DFT results

1. Sn2CSi (P-6m2, hexagonal): DFT (LDA) volume of the conventional unit cell 162.7 Å³, number of atoms in the cell 8
2. CoIn2 (P4/mmm): vdW-DF-cx volume of the conventional unit cell (3 atoms) 57.70 Å³
3. Pb3CGe2 (P3m1): DFT (LDA) volume of the conventional unit cell 150.7 Å³, number of formula units Z 1
4. Al2CO (Pmc2_1, orthorhombic): hybrid DFT (HSE06) volume of the conventional unit cell 88.32 Å³, number of atoms in the cell 8
5. Pb3Sn2Se2Te3 (R-3m, rhombohedral): DFT (r2SCAN) volume of the conventional unit cell (hexagonal axes, Z = 3) 949.2 Å³
6. AlV2Ti2 (C2/m, monoclinic): DFT (r2SCAN) volume of the conventional unit cell (Z = 2) 156.6 Å³
7. Ni5Si3 (P6_3/mcm, hexagonal): DFT (r2SCAN) volume of the conventional unit cell (Z = 2) 177.9 Å³
8. BaNiRu2O8 (C2/m): r2SCAN+U volume of the conventional unit cell (24 atoms) 369.8 Å³
9. Al5NiCo4 (P4/m, tetragonal): DFT (PBE) volume of the conventional unit cell 117.9 Å³, number of atoms in the cell 10
10. Sr3AsIBr2 (P4/mmm, tetragonal): MS-B86bl volume of the conventional unit cell 269.0 Å³, number of atoms in the cell 7, volume per atom 38.43 Å³
11. GaInB2P3Sb (Cm, monoclinic): HSEsol volume of the conventional unit cell 285.3 Å³, number of atoms in the cell 16
12. TiW2TaSi4 (Pmm2): DFT (r2SCAN) volume of the conventional unit cell (Z = 1) 119.1 Å³
13. InCdNaI4 (Pnma, orthorhombic): DFT (r2SCAN) volume of the conventional unit cell 1046 Å³, number of atoms in the cell 28, volume per atom 37.34 Å³
14. Ba2Pb2As2O (I4/mmm): DFT (r2SCAN) volume of the conventional unit cell (14 atoms) 410.5 Å³, volume per atom 29.32 Å³
15. Ga2AlBP4 (Amm2): r2SCAN+D4 volume of the conventional unit cell (16 atoms) 286.4 Å³
16. AgRuBa2C (P4/mmm, tetragonal): MACE-MPA-0 (machine-learned potential) volume of the conventional unit cell (5 atoms) 137.0 Å³
17. ScLiSe2 (R-3m, rhombohedral): DFT (r2SCAN) volume of the conventional unit cell (hexagonal axes) 247.6 Å³, number of formula units Z 3
18. SnCrIn2Cl6 (P-1, triclinic): r2SCAN+U+rVV10 volume of the conventional unit cell (10 atoms) 275.1 Å³
19. hexagonal YSi2: BEEF-vdW volume of the conventional unit cell (3 atoms) 57.06 Å³
20. CsRb2AgF4 (Cmcm): DFT (r2SCAN) volume of the conventional unit cell 723.2 Å³, number of atoms in the cell 32
21. SnKAs (P6_3mc, hexagonal): DFT (PBEsol) volume of the conventional unit cell (Z = 2) 184.8 Å³
22. ZrPbS3 (Pnma, orthorhombic): DFT (r2SCAN) volume of the conventional unit cell (Z = 4) 492.4 Å³
23. Zn6Cu4PtPd (I4/mmm, tetragonal): r2SCAN+rVV10 volume of the conventional unit cell 307.8 Å³, number of formula units Z 2, volume per atom 12.82 Å³
24. Pd2Sc7Te2 (Imm2, orthorhombic): hybrid DFT (HSE06) volume of the conventional unit cell (Z = 2) 495.7 Å³, volume per atom 22.53 Å³